Calculations on Pb4SSe3 [Pmmm] with PBEsol yield a unit-cell volume of 221.9 Å³ and a number of formula units Z of 1.
Calculations on AlCuBa2S4 [Fddd] with HSE06 yield a unit-cell volume of 1584 Å³ and a number of formula units Z of 8.
Calculations on InLiHf2 [P4/mmm] with PBEsol yield a conventional cell volume of 76.69 Å³ and a number of formula units Z of 1.
Calculations on RbCsCl2 [P4/mmm] with PBEsol yield a unit-cell volume of 127.2 Å³ and a number of formula units Z of 1.